Bi1 O5 V1 Zn1 (space group P2₁/c, no. 14); hybrid DFT (HSE06); unit cell volume (32 atoms) 455.4 Å³